DFT results

| compound | symmetry | system | functional | result |
|---|---|---|---|---|
| C13H19NO2 | P-1 | - | r²SCAN+rVV10 | hull distance 109 meV/atom; cohesive energy per atom 4.66 eV/atom; volumetric mass density 1.32 g/cm3 |
| Ag3TaSe3S | R3m | - | r²SCAN+rVV10 | computed E$_g$ (direct) 2.35 eV; computed band gap including spin-orbit coupling 1.82 eV |
| RuLaCa2O6 | Pc | temperature: 600 K | r2SCAN | lattice contribution to the thermal conductivity parallel to a 1.4 W/(m·K); lattice thermal conductivity along the b axis 1.4 W/(m·K); κ$_L$,c 1.4 W/(m·K) |
| TaZnGaAl | I-4m2 | - | r2SCAN | C$_{abs}$/V of a small sphere in water (400–700 nm) 8.3 μm²/μm³; C$_{abs}$/V of a small sphere in water (700–1350 nm) 6.9 μm²/μm³ |